DFT results

Ag3Bi3InSe8 (silver bismuth indium selenide) (space group No. 166) by r2SCAN+rVV10 => resistivity × MFP, worst axis 38.7 ×10⁻¹⁶ Ω m²
NiPtZn3 intermetallic (space group No. 15) by r2SCAN => resistivity × MFP, worst axis 15.2 ×10⁻¹⁶ Ω m²
La2Pd3InAl4 intermetallic (space group No. 115) by r2SCAN => resistivity × MFP, worst axis 38.7 ×10⁻¹⁶ Ω m²
Ta3FeRu2 intermetallic (space group No. 123) by r2SCAN => resistivity × MFP, worst axis 33.5 ×10⁻¹⁶ Ω m²
MgSi (magnesium silicide) (space group No. 63) by r2SCAN => resistivity × MFP, worst axis 27.2 ×10⁻¹⁶ Ω m²
NbRu3P2 (space group Pmc21) by r2SCAN => resistivity × MFP, worst axis 51.2 ×10⁻¹⁶ Ω m²
V3Cr3Ga2 (space group R32) by r2SCAN => resistivity × MFP, worst axis 26.7 ×10⁻¹⁶ Ω m², spin polarization of the current 38 %
Rh6Al5Si (rhodium aluminum silicide) (space group No. 71) by r2SCAN => resistivity × MFP, worst axis 21.8 ×10⁻¹⁶ Ω m²
Mg5Au4In intermetallic (space group No. 123) by r2SCAN => resistivity × MFP, worst axis 13.4 ×10⁻¹⁶ Ω m²
Ruddlesden-Popper Sr2CoO4 by r2SCAN+U => resistivity × MFP, worst axis 507 ×10⁻¹⁶ Ω m², spin polarization of the current 100 %
CeReB4 (cerium rhenium boride) (space group No. 55) by r2SCAN => resistivity × MFP, worst axis 34.2 ×10⁻¹⁶ Ω m²
SrGaSn2 intermetallic (space group No. 15) by r2SCAN => resistivity × MFP, worst axis 29.0 ×10⁻¹⁶ Ω m²
MgPt5Au2 intermetallic (space group No. 139) by r2SCAN => resistivity × MFP, worst axis 29.6 ×10⁻¹⁶ Ω m²
BaZnAl3 intermetallic (space group No. 107) by r2SCAN => resistivity × MFP, worst axis 26.0 ×10⁻¹⁶ Ω m²
Sr3In9Sn2 intermetallic (space group No. 71) by r2SCAN => resistivity × MFP, worst axis 23.8 ×10⁻¹⁶ Ω m²
TiTa2V2B6 (titanium tantalum vanadium boride) (space group No. 65) by r2SCAN => resistivity × MFP, worst axis 18.8 ×10⁻¹⁶ Ω m²
La2Pd2GeAs (space group No. 187) by r2SCAN => resistivity × MFP, worst axis 60.5 ×10⁻¹⁶ Ω m²
LuNiP (lutetium nickel phosphide) (space group No. 194) by r2SCAN => resistivity × MFP, worst axis 16.9 ×10⁻¹⁶ Ω m²
Mg3In5 intermetallic (space group No. 139) by r2SCAN => resistivity × MFP, worst axis 10.8 ×10⁻¹⁶ Ω m²
MnFe3Co8Ga4 (space group R-3m) by r2SCAN => resistivity × MFP, worst axis 20.2 ×10⁻¹⁶ Ω m², spin polarization of the current 83 %
SrInGa intermetallic (space group No. 44) by r2SCAN => resistivity × MFP, worst axis 56.7 ×10⁻¹⁶ Ω m²
Ag5InTe6 (silver indium telluride) (space group No. 12) by r2SCAN+rVV10 => resistivity × MFP, worst axis 26.8 ×10⁻¹⁶ Ω m²
CuIn2Ga8 intermetallic (space group No. 123) by r2SCAN => resistivity × MFP, worst axis 17.0 ×10⁻¹⁶ Ω m²
Ni3Sn2 intermetallic (space group No. 166) by r2SCAN => resistivity × MFP, worst axis 21.6 ×10⁻¹⁶ Ω m²
Zr5Pb3Sb (zirconium lead antimonide) (space group No. 193) by r2SCAN => resistivity × MFP, worst axis 43.8 ×10⁻¹⁶ Ω m²
CrFeCo14 intermetallic (space group No. 123) by r2SCAN => resistivity × MFP, worst axis 13.5 ×10⁻¹⁶ Ω m², spin polarization of the current 38 %
TiNiAl intermetallic (space group No. 189) by r2SCAN => resistivity × MFP, worst axis 159 ×10⁻¹⁶ Ω m²
NbPd6Cu5 intermetallic (space group No. 65) by r2SCAN => resistivity × MFP, worst axis 24.7 ×10⁻¹⁶ Ω m²
TiHg intermetallic (space group No. 123) by r2SCAN => resistivity × MFP, worst axis 17.6 ×10⁻¹⁶ Ω m²
Y3Ni2Au intermetallic (space group No. 123) by r2SCAN => resistivity × MFP, worst axis 11.6 ×10⁻¹⁶ Ω m²
YCuAsO (space group No. 129) by r2SCAN => resistivity × MFP, worst axis 75.4 ×10⁻¹⁶ Ω m²
VRu2Ir intermetallic (space group No. 1) by r2SCAN => resistivity × MFP, worst axis 13.9 ×10⁻¹⁶ Ω m²